Computed values

When Al5P4Sb in R3m is calculated with PET-OMAD-S (machine-learned potential), the unit-cell volume (hexagonal axes) is 657.9 Å³, the number of formula units Z is 3 and the volume per atom is 21.93 Å³. We ran r2SCAN on In2Al6Sb5As3 in P3m1 and found that its unit-cell volume is 453.4 Å³ and its number of atoms in the cell is 16. When Al4SiC4 in P6_3mc is calculated with r2SCAN, the unit-cell volume is 201.6 Å³, the number of formula units Z is 2 and the volume per atom is 11.20 Å³. We ran r2SCAN on Mo9Se11 in P63/m and found that its unit-cell volume is 964.8 Å³, its number of atoms in the cell is 40 and its volume per atom is 24.12 Å³.